Calculated properties

When Ca3GaSb3 (Pnma) is calculated with HSE06, the calculated E_g is 0.18 eV. When orthorhombic Al2ScY2 (Immm, orthorhombic) is calculated with r2SCAN, the bandwidth of hyperbolic dispersion is 0.00 eV and the average imaginary part of the interband relative permittivity (800–2500 nm) is 34.